Computed values

Sr2PtSO6 (space group C2/m)
functional: PBEsol
cell volume (Z = 2): 279.5 Å³

BaSr₂Mg₂Cu₂As₂P₂ (space group P3̄1m)
functional: HSE06
cell volume: 775.8 Å³
number of formula units Z: 3
volume per atom: 23.51 Å³

Mg₂₄Zr₅ (space group I4̄3m)
functional: r2SCAN
volume of the conventional unit cell: 1293 Å³
number of atoms in the cell: 58

LiFe₄N₄ (space group P4̄3m)
functional: r2SCAN
conventional cell volume (9 atoms): 93.60 Å³
volume per atom: 10.40 Å³

A7 elemental antimony
functional: MS2
cell volume (hexagonal axes): 175.9 Å³
number of atoms in the cell: 6

NbTeSe (space group C2/m)
functional: vdW-DF3-opt2
volume of the conventional unit cell: 285.2 Å³
number of formula units Z: 4

Pd2O(SO4) (space group P-1)
functional: r²SCAN+rVV10
unit-cell volume: 193.4 Å³
number of atoms in the cell: 16
volume per atom: 12.09 Å³

Lu₅Si₃ (space group P6₃/mcm)
functional: r2SCAN
cell volume (16 atoms): 355.8 Å³
volume per atom: 22.24 Å³